Simulation summary

PET-OMat-S (machine-learned potential) predicts that TiTa2Si3C6 [P3m1, no. 156] has a volume of the conventional unit cell (12 atoms) of 146.5 Å³ and a volume per atom of 12.21 Å³. LDA predicts that HfMoS2Te2 [P-6m2] has a volume of the unit cell of 125.5 Å³, a number of atoms in the cell of 6 and a volume per atom of 20.92 Å³. PBEsol predicts that IrNiGe [Amm2] has a unit cell volume of 237.6 Å³ and a number of atoms in the cell of 18. rev-vdW-DF2 gives WNbP2Br2 [P-6m2] a cell volume (6 atoms) of 116.0 Å³. r2SCAN predicts that SnRh2P [P21/c, no. 14] has a volume of the conventional unit cell (16 atoms) of 254.2 Å³ and a volume per atom of 15.89 Å³. r2SCAN+rVV10 predicts that (AsH3)(H2S)3(As4S4)4 [P1] has a cell volume (Z = 1) of 999.0 Å³. PET-MAD-S 1.6 (machine-learned potential) predicts that ZnCd2SeTe2 [I-4m2, no. 119] has a cell volume of 369.6 Å³ and a number of atoms in the cell of 12. B3LYP gives ThOSe [P4/nmm, no. 129] a unit cell volume (6 atoms) of 118.8 Å³. MACE-MPA-0 (machine-learned potential) gives Mn4AsP3 [P-6m2, no. 187] (remark: doubtful: it relaxed to a cell whose proportions differ from the given one's by over 8%) a unit cell volume of 100.5 Å³ and a number of formula units Z of 1. SevenNet-l3i5 (machine-learned potential) predicts that Ni2PdSi4 [R-3m, no. 166] has a conventional cell volume (hexagonal axes) of 290.7 Å³ and a number of formula units Z of 3. r2SCAN predicts that Sr2MgGe2 [P4/mbm] has a cell volume of 276.2 Å³, a number of formula units Z of 2 and a volume per atom of 27.62 Å³. r2SCAN predicts that PdCeSi [P63/mmc, no. 194] has a unit cell volume of 127.7 Å³, a number of formula units Z of 2 and a volume per atom of 21.29 Å³. r2SCAN gives AlAgLi2 [F-43m, no. 216] a conventional cell volume (Z = 4) of 246.8 Å³ and a volume per atom of 15.43 Å³. r2SCAN gives Ga6Ca2SiGe [Amm2, no. 38] a cell volume of 402.3 Å³ and a number of atoms in the cell of 20. r2SCAN+rVV10 predicts that AlCuSi2TeSe5 [P2, no. 3] has a conventional cell volume of 240.4 Å³ and a number of atoms in the cell of 10. r2SCAN+rVV10 predicts that Co2CsTe2 [I4/mmm, no. 139] has a conventional cell volume of 270.5 Å³, a number of atoms in the cell of 10 and a volume per atom of 27.05 Å³. HSE06 predicts that Au3Rh2 [I4/mmm, no. 139] (remark: doubtful) has a cell volume V (Z = 2) of 162.0 Å³. SevenNet-l3i5 (machine-learned potential) gives WKCs2BrCl5 [I4mm, no. 107] a unit cell volume of 681.1 Å³ and a number of formula units Z of 2. PET-OMat-S (machine-learned potential) predicts that V2MgO6 [C2/m, no. 12] has a cell volume (18 atoms) of 248.8 Å³. r2SCAN gives Al2Zn4Y3 [C2/m, no. 12] a volume of the conventional unit cell (18 atoms) of 367.4 Å³. r2SCAN+rVV10 predicts that BiRuLaO6 [P312, no. 149] has a unit cell volume (Z = 1) of 130.7 Å³. r2SCAN+U predicts that MnCa3O4 [Pmmm, no. 47] has a unit cell volume of 104.3 Å³, a number of atoms in the cell of 8 and a volume per atom of 13.04 Å³. SevenNet-l3i5+D3(BJ) (machine-learned potential) gives calcite-type ZnCO3 a volume of the conventional unit cell (hexagonal axes, Z = 6) of 287.9 Å³ and a volume per atom of 9.597 Å³. optB88-vdW gives ReTaS2Te2 [P3m1, no. 156] a cell volume of 137.3 Å³ and a number of atoms in the cell of 6.